DFT results

When B5O6Cl3 (R-3c, #167) is calculated with hybrid DFT (HSE06), the volume of the conventional unit cell (hexagonal axes) is 1488 Å³, the number of atoms in the cell is 84 and the volume per atom is 17.71 Å³. When Ti6Al2PN (C2/m, #12) is calculated with hybrid DFT (HSE06), the volume of the conventional unit cell is 300.7 Å³, the number of atoms in the cell is 20 and the volume per atom is 15.04 Å³. When Sn2Ge5Pb (R3m) is calculated with DFT (PBEsol), the volume of the conventional unit cell (hexagonal axes, Z = 3) is 667.7 Å³. When BiSb3Te6 (Cm, #8) is calculated with PBE+D3(BJ), the volume of the conventional unit cell is 640.1 Å³, the number of formula units Z is 2 and the volume per atom is 32.01 Å³. When Ni2GaS3 (Cc, #9) is calculated with MACE-MPA-0 (machine-learned potential), the volume of the conventional unit cell (24 atoms) is 422.3 Å³. When Cd6TeS5 (P31m, #157) is calculated with PET-OMat-S+D3(BJ) (machine-learned potential), the volume of the conventional unit cell (Z = 1) is 319.3 Å³. We ran rVV10 on CO2 (Pnma, #62) (remark: doubtful: two programs disagree under rVV10) and found that its volume of the conventional unit cell is 168.5 Å³, its number of formula units Z is 4 and its volume per atom is 14.04 Å³. When CaCuScS3 (Pnma, #62) is calculated with DFT (r2SCAN), the volume of the conventional unit cell is 455.8 Å³, the number of atoms in the cell is 24 and the volume per atom is 18.99 Å³.